At the PET-OMAD-S (machine-learned potential) level, Rb3W (Fm-3m) (remark: doubtful: the cell and its end members may not have kept one structure) shows a mixing energy relative to Rb and W in the Im-3m structure of 2061 meV atom⁻¹.